{"formula": "europium zinc antimonide Eu3Zn3Sb4", "sg": "#220", "xc": "PBE+U", "volume of the conventional unit cell (Z = 4) [Å³]": 1059}
{"formula": "scandium copper telluride ScCuTe2", "sg": "#166", "xc": "HISS", "volume of the conventional unit cell (hexagonal axes) [Å³]": 295.8, "number of formula units Z": 3}
{"formula": "LiRuSi2O6", "sg": "R3", "xc": "PBEsol", "volume of the conventional unit cell (hexagonal axes) [Å³]": 254.5, "number of formula units Z": 3, "volume per atom [Å³]": 8.483}
{"formula": "K3IBr2", "sg": "P-3m1", "xc": "LDA", "volume of the conventional unit cell [Å³]": 210.3, "number of atoms in the cell": 6, "volume per atom [Å³]": 35.04}
{"formula": "intermetallic YAu3Ga2", "sg": "#12", "xc": "MACE-MPA-0 (machine-learned potential)", "volume of the conventional unit cell [Å³]": 468.3, "number of formula units Z": 4}
{"formula": "SrMgF4", "sg": "Cmc21", "xc": "r²SCAN", "volume of the conventional unit cell [Å³]": 318.5, "number of formula units Z": 4}
{"formula": "Ga4InP3As2", "sg": "#160", "xc": "LDA", "volume of the conventional unit cell (hexagonal axes) [Å³]": 648.5, "number of formula units Z": 3}
{"formula": "intermetallic Ti6Al7", "sg": "#83", "xc": "r²SCAN", "volume of the conventional unit cell (26 atoms) [Å³]": 416.0}
{"formula": "lead zirconium fluoride Pb3ZrF10", "sg": "#62", "xc": "PBE0", "volume of the conventional unit cell (Z = 4) [Å³]": 828.8}
{"formula": "C12H4I4O2S4", "sg": "#2", "xc": "r2SCAN+rVV10", "volume of the conventional unit cell (Z = 1) [Å³]": 431.4}
{"formula": "strontium cobalt phosphide SrCo2P2", "sg": "#154", "xc": "PBEsol+U", "volume of the conventional unit cell [Å³]": 231.0, "number of atoms in the cell": 15}
{"formula": "barium titanium tin oxide BaTi2SnO6", "sg": "#123", "xc": "r²SCAN", "volume of the conventional unit cell (10 atoms) [Å³]": 124.1, "volume per atom [Å³]": 12.41}